At the r²SCANh level, Cs2PbPdCl6 in Fm-3m shows a cell volume of 1215 Å³, a number of atoms in the cell of 40 and a volume per atom of 30.38 Å³.

At the GGA-PBE level, B2 TiRu in Pm-3m shows a conventional cell volume of 29.26 Å³ and a number of formula units Z of 1.